With HSE, we obtain for sulfur incorporated on the oxygen sublattice (S_O) in GeSe₂O₆ (space group P2₁/c, no. 14) (4e site (0.29, 0.71, 0.59)) an E(4+/0) - E_VBM of 1.37 eV and an E_CBM - E(4+/0) of 4.45 eV.